Calculated properties

Within r²SCAN, Zr6RuO in P-1 is found to have a unit cell volume (Z = 1) of 153.4 Å³ and a volume per atom of 19.17 Å³.

Within r²SCAN+rVV10, C₁₁H₁₇ClO₂ in P-1, no. 2 is found to have a unit cell volume (62 atoms) of 517.7 Å³.

CuSnO2 in P4mm was studied in r²SCAN+rVV10, where its unit cell volume (4 atoms) equals 63.48 Å³.

NiCuAl₂ in P3m1, no. 156 was studied in PBEsol, where its unit cell volume (Z = 1) equals 52.41 Å³.

Within r²SCAN, Na2SrTa2O7 in I4/mmm is found to have a unit cell volume (Z = 2) of 319.4 Å³.

CuAsSe2 in Cm was studied in r²SCAN+rVV10, where its unit cell volume (Z = 2) equals 192.0 Å³.

Cs₄CaBr₆ in R-3c, no. 167 was studied in r²SCAN+rVV10, where its unit cell volume (hexagonal axes) equals 2710 Å³ and its number of atoms in the cell equals 66.

Within r²SCAN, Ca₈Bi₃SbO₂ in Amm2, no. 38 is found to have a unit cell volume of 738.5 Å³ and a number of formula units Z of 2.

Within PBE, Si5C in P3m1 is found to have a unit cell volume of 102.2 Å³ and a number of atoms in the cell of 6.

η2-AlCu was studied in r²SCAN, where its unit cell volume equals 273.5 Å³, its number of formula units Z equals 10 and its volume per atom equals 13.67 Å³.

Within r²SCAN, YCuGa₃ in I4mm, no. 107 is found to have a unit cell volume (Z = 2) of 175.7 Å³.

Cs₃Sr₂Ta₃O₁₀ in I4/mmm, no. 139 was studied in r²SCAN+rVV10, where its unit cell volume equals 1732 Å³ and its number of atoms in the cell equals 72.